| Crystal | Space group | Method | Diffusion Monte Carlo correction to the cohesive energy [eV atom⁻¹] |
|---|---|---|---|
| ordered Sr0.5Ca0.5CO3 | No. 26 | diffusion Monte Carlo on cohesion (with LDA's fixed nodes, against r2SCAN) | -0.07 |
| LiSiB | P63mc | diffusion Monte Carlo on cohesion (with LDA's fixed nodes, against r2SCAN) | -0.07 |